Calculated properties

revTPSS gives Al7CuBa2 (P-4m2, tetragonal) a unit-cell volume of 223.6 Å³, a number of formula units Z of 1 and a volume per atom of 22.36 Å³.
r²SCAN predicts that Ag2Ga2Se3Te (C2) has a unit-cell volume of 420.1 Å³ and a number of atoms in the cell of 16.
PET-OMat-S (machine-learned potential) gives CoRu5Ta4 (C2/m, monoclinic) a cell volume (Z = 2) of 305.4 Å³ and a volume per atom of 15.27 Å³.
GAM gives CrVO4-type VInO4 a cell volume (Z = 4) of 342.6 Å³.
PET-OMat-S (machine-learned potential) gives HfScPdAu3 (Imm2) a unit cell volume (24 atoms) of 437.4 Å³ and a volume per atom of 18.23 Å³.
r²SCAN gives Be4Pd (I4/m, tetragonal) a conventional cell volume of 93.60 Å³ and a number of atoms in the cell of 10.
r²SCAN predicts that Th2CmO6 (Immm) has a unit cell volume (18 atoms) of 254.9 Å³.
rev-vdW-DF2 gives NiZnO4 (Amm2) a volume of the unit cell of 113.1 Å³, a number of atoms in the cell of 12 and a volume per atom of 9.424 Å³.
r²SCAN predicts that Ru2SrBaRa2O9 (P6_3/mmc, hexagonal) has a conventional cell volume of 476.4 Å³ and a number of formula units Z of 2.
r²SCAN+rVV10 gives SnS2 (R-3m, rhombohedral) a volume of the unit cell (hexagonal axes) of 209.7 Å³ and a number of atoms in the cell of 9.
r²SCAN predicts that BeRbF3 (Cmc2_1, orthorhombic) has a cell volume (Z = 4) of 321.0 Å³ and a volume per atom of 16.05 Å³.
r²SCAN gives Pt6RuMn (Fm-3m, cubic) a cell volume V of 479.0 Å³ and a number of formula units Z of 4.